DFT results

Crystal & Symmetry & System & Functional & Remark & Result & experiment \\
\hline
Li$_6$S$_2$HI & C2, No. 5 & - & MACE-MPA-0 (machine-learned potential) & without LO-TO splitting & highest-frequency Γ mode without LO–TO splitting 938 cm^-1 & - \\
LuAcS3 & Pnma & - & r2SCAN+rVV10 & - & first-step mass loss due to S release 6.4 % & - \\
rock-salt CaTe & Fm$\bar{3}$m, No. 225 & ε$_{biax}$ = +2% in the (001) plane & PBEsol & - & polycrystalline longitudinal elastic wave velocity v$_l$ 3.928 km/s; aggregate shear-wave velocity V$_S$ 2.340 km/s; elastic Debye temperature θ$_D$ 242.4 K & - \\
LiSrP & Pnma & - & r2SCAN+rVV10 & - & volume per atom 21.4 Å^3/atom & - \\
C15 LaPt$_2$ & - & - & PET-OMAD-S (machine-learned potential) & - & polycrystalline longitudinal elastic wave velocity v$_l$ 3.833 km/s; aggregate shear-wave velocity V$_S$ 1.937 km/s; elastic Debye temperature θ$_D$ 239.8 K & Debye temperature = 236 K \\
ScRhGe2 & Pbam & - & r²SCAN & - & volume per atom 16.4 Å^3/atom & - \\
KVO3 & Amm2 & - & r²SCAN & - & crystal density 3.28 g/cm3; decomposition energy ΔE$_d$ (compound minus competing phases) 43 meV/atom; cohesion energy 5.31 eV atom⁻¹ & KVO3 (orthorhombic, Pbcm): density = 2.9 g/cm³ (directly measured) \\
Sr$_3$AsCl$_3$ & Pm$\bar{3}$m, No. 221 & - & HSE06 & - & calculated minimum direct band gap 2.42 eV & - \\
Cs4TiGeO6 & Cmc21 & - & r2SCAN+rVV10 & - & crystal density 4.81 g/cm3; decomposition energy ΔE$_d$ (compound minus competing phases) -3 meV/atom; cohesion energy 4.75 eV atom⁻¹ & - \\
Eu2Nb5O9 & P4/mmm & - & r²SCAN & - & crystal density 7.33 g/cm3; decomposition energy ΔE$_d$ (compound minus competing phases) 28 meV/atom; cohesion energy 6.64 eV atom⁻¹; DOS at E$_F$ 0.17 per eV per atom & - \\
sodium zinc arsenide (NaZnAs) & P4/nmm, No. 129 & ε$_{biax}$ = -2.25% in the (001) plane & PBEsol & - & frequency of the lowest Γ-point optical mode (negative values denote imaginary frequencies) 71.08 cm^-1; direction-averaged lattice contribution to the thermal conductivity at 300 K 2.970 W m⁻¹ K⁻¹; in-plane (⊥ c) lattice thermal conductivity at 300 K 3.615 W m⁻¹ K⁻¹; lattice thermal conductivity parallel to c (300 K) 1.681 W m⁻¹ K⁻¹; average lattice thermal conductivity of the isotopically pure crystal at 300 K 2.985 W m⁻¹ K⁻¹ & - \\
lead cobalt vanadium oxide (Pb$_2$CoVO$_5$) & Pnma, No. 62 & - & r2SCAN+U & - & crystal density 8.38 g/cm3 & - \\
Ca-Cu-Ga compound CaCu$_2$Ga$_2$ & I4/mmm, No. 139 & - & r²SCAN & - & crystal density 5.78 g/cm3; decomposition energy ΔE$_d$ (compound minus competing phases) 28 meV/atom; cohesion energy 3.44 eV atom⁻¹; DOS at E$_F$ 0.45 per eV per atom & - \\
LiMgPdSn-type MnFeCoSi & - & - & r²SCAN & - & bulk modulus 238 GPa & - \\
cubic CaHfF$_6$ & - & - & DD-r2SCANH with spin-orbit coupling & - & calculated energy gap 13.70 eV & - \\
barium uranium osmium oxide (BaUOsO$_7$) & Cmcm, No. 63 & - & r2SCAN+rVV10 & - & E$_f$ -2.45 eV atom⁻¹ & - \\